DFT-PBEsol gives rhombohedral RbTlO2 [No. 166] an entropy at 298.15 K of 125.56 J/(mol K).
PBEsol, harmonic, at constant volume predicts that HfSiP2N6 [C2/c] has a vibrational heat capacity at 298 K from PBEsol harmonic phonon calculations of 145 J/(mol K).
PET-OMAD-S (machine-learned potential) gives Heusler ZrCu2Al [Fm-3m] a minimum optical phonon frequency ω_min at the Γ point (imaginary modes negative) of 128.5 cm^-1, an orientation-averaged linear thermal expansion coefficient α_L(300 K) of 13.03 10⁻⁶/K, a macroscopic Grüneisen parameter at 300 K of 1.876, a Cp (300 K) of 95.76 J/(mol K) and an entropy at 298.15 K of 136.00 J/(mol K).
PBEsol, harmonic predicts that tetragonal KMgInAs2 [No. 119] (element: K) has a PBEsol first phonon gap edge ratio (upper/lower, 1 if gapless) of 1.07, a PBEsol zero-point energy of 25.4 meV atom⁻¹, a harmonic lattice entropy at 298 K from PBEsol phonons of 200.0 J/(mol K), a K-projected mean phonon frequency from PBEsol of 75 cm^-1 and an average force constant of the K atoms from DFT-PBEsol of 14 N/m.
PBEsol+DMFT at 600 K predicts that tetragonal SrLaTi2O6 [No. 121] has a minimum of the magnetic-ion character at the VBM and at the CBM (DMFT, 0 if gapless or if the gap is set by a wide band) of 0.0 % and an electronic heat capacity coefficient by DMFT of 12 mJ/(mol K²).
r2SCAN, harmonic, at constant volume predicts that HfSi31 [I-43m] has a C_V(298 K) from r2SCAN harmonic phonons of 640 J/(mol K).
PET-MAD, harmonic (on a structure that the potential relaxed and DFT didn't) predicts that sulvanite-type Cu3TaS4 has an upper edge divided by lower edge of the lowest-frequency gap in the phonon spectrum computed with a machine-learning force field (1 without a gap) of 1.25, a ZPE (MLIP) of 37.5 meV atom⁻¹, a vibrational entropy at 298 K from a machine-learning potential of 255.2 J/(mol K) and a lattice specific heat C_v at 298 K (harmonic phonons, ML potential) of 180.8 J/(mol K).
DFT-PBEsol gives TiSiRu2 [P4/mmm] an orientation-averaged linear thermal expansion coefficient α_L(300 K) of 6.963 10⁻⁶/K, a macroscopic Grüneisen parameter at 300 K of 1.952, a Cp (300 K) of 89.96 J/(mol K) and an entropy at 298.15 K of 96.20 J/(mol K).
PBEsol, harmonic, at constant volume predicts that tetragonal Lu2ZrO4(SeO4) [No. 82] has a vibrational heat capacity at 298 K from PBEsol harmonic phonon calculations of 227 J/(mol K).
PBEsol, harmonic, at constant volume gives monoclinic KMgAlP2 [No. 12] (element: K) a vibrational heat capacity at 298 K from PBEsol harmonic phonon calculations of 111.5 J/(mol K).
DFT-PBEsol predicts that rhombohedral Al4C3 [No. 166] (at 15 GPa) has an entropy at 298.15 K of 79.10 J/(mol K). As measured, Al4C3 (R-3m) at ambient pressure has a standard entropy of 21.26 cal/(mol K) (298 K).
PET-OMAD, quasi-harmonic to first order, at constant pressure (on a structure that the potential relaxed and DFT didn't) gives ScF3 [Fd-3m] a molar heat capacity C_p at 300 K using a machine-learning force field of 84.0 J/(mol K). In experiments on ScF3 (ReO3 type, Pm-3m), the heat capacity is 83.3 J/(mol K) (298 K).